DFT results

Crystal; Symmetry; Method; Modulus of rigidity [GPa]; Elastic modulus [GPa]; Poisson's ratio σ; Crystallographic density Dx [g/cm3]; Bulk modulus [GPa]; Universal elastic anisotropy (AU)
Zr3In2Al; P4/mmm; r²SCAN; 57.8; 146; 0.26; 6.98; 103; 0.64